First-principles data

TiPd4Cu5 [P-1]; DFT (r2SCAN); Ti 3d orbital occupancy per atom 2.7; occupied Ti 3d band centre relative to E_F -2.82 eV; Pd 4d orbital occupancy per atom 9.4; occupied Pd 4d band centre relative to E_F -3.36 eV; Cu 3d orbital occupancy per atom 9.8; occupied Cu 3d band centre relative to E_F -2.69 eV
C22H13F [P21]; r²SCAN+rVV10; C 2p orbital occupancy per atom 2.8; occupied C 2p band centre relative to the VBM -5.03 eV; H 1s orbital occupancy per atom 0.7; occupied H 1s band centre relative to the VBM -6.08 eV; F 2p orbital occupancy per atom 5.2; occupied F 2p band centre relative to the VBM -6.44 eV
Mn2Pd3Ga [Cmmm]; DFT (r2SCAN); Mn 3d orbital occupancy per atom 5.4; occupied Mn 3d band centre relative to E_F -3.53 eV; Pd 4d orbital occupancy per atom 9.4; occupied Pd 4d band centre relative to E_F -3.69 eV; Ga 4s orbital occupancy per atom 1.2; occupied Ga 4s band centre relative to E_F -7.29 eV
(NH4)2In2B2P4O16(OH)2 [P-1]; DFT (r2SCAN); In 5p orbital occupancy per atom 0.7; occupied In 5p band centre relative to the VBM -4.40 eV; B 2p orbital occupancy per atom 1.1; occupied B 2p band centre relative to the VBM -6.41 eV; P 3p orbital occupancy per atom 1.1; occupied P 3p band centre relative to the VBM -5.01 eV
Mg4IrZn [I4/mcm]; DFT (r2SCAN); Ir 5d orbital occupancy per atom 8.8; occupied Ir 5d band centre relative to E_F -2.62 eV; Zn 3d orbital occupancy per atom 10; occupied Zn 3d band centre relative to E_F -7.55 eV
cobalt distannide (CoSn2) [I4/mcm]; DFT (r2SCAN); Co 3d orbital occupancy per atom 8.0; occupied Co 3d band centre relative to E_F -1.72 eV; Sn 5s orbital occupancy per atom 1.5; occupied Sn 5s band centre relative to E_F -7.44 eV; Sn 5p orbital occupancy per atom 2.6; occupied Sn 5p band centre relative to E_F -4.06 eV
NbI5Br [Cm]; r²SCAN+rVV10; Nb 4d orbital occupancy per atom 3.9; I 5p orbital occupancy per atom 5.1; occupied I 5p band centre relative to E_F -2.30 eV; Br 4p orbital occupancy per atom 5.2; occupied Br 4p band centre relative to E_F -3.42 eV
YRhGe3 [P2/m]; DFT (r2SCAN); Y 4d orbital occupancy per atom 2.0; occupied Y 4d band centre relative to E_F -2.52 eV; Rh 4d orbital occupancy per atom 8.4; occupied Rh 4d band centre relative to E_F -3.06 eV; Ge 4s orbital occupancy per atom 1.4; occupied Ge 4s band centre relative to E_F -8.95 eV